Zn2P2Se6 (R-3) by a calculation of effective masses (r2SCAN on HSE06+D3's structure, without spin-orbit coupling) → average hole effective mass 0.70 mₑ, DOS effective mass of electrons mde 0.26 mₑ, smallest principal value of the conduction-band effective mass tensor 0.16 mₑ, m*e along the heaviest axis 0.80 mₑ, energy separation to the next conduction band at the CBM 0.82 eV, density of states effective mass of holes mdh 3.30 mₑ